Simulation summary

| Crystal | Symmetry | Method | Result |
|---|---|---|---|
| Fe7Co | P4/mmm | GGA-PBEsol | cell volume V 87.46 Å³; number of formula units Z 1 |
| Sr4SSe3 | R-3m | GGA-PBEsol | volume of the conventional unit cell (hexagonal axes, 24 atoms) 694.1 Å³ |
| TiWN2 | Pmm2 | SCAN+rVV10 | unit cell volume (4 atoms) 39.09 Å³ |
| Hf3WSi2C6 | P3m1 | BEEF-vdW | unit cell volume 164.1 Å³; number of atoms in the cell 12 |
| Ti2V10Cr3Mo | Pmmm | HSE06 hybrid DFT | unit cell volume 210.8 Å³; number of formula units Z 1 |
| Hf5NbC2N4 | P-3m1 | MACE-MPA-0 (machine-learned potential) | cell volume V 140.9 Å³; number of formula units Z 1 |
| AuPdGa2 | Fm-3m | MACE-MPA-0 (machine-learned potential) | cell volume V (16 atoms) 263.2 Å³ |
| Mn2Ti3AlS8 | R-3m | r2SCAN meta-GGA | unit cell volume (hexagonal axes) 804.1 Å³; number of formula units Z 3 |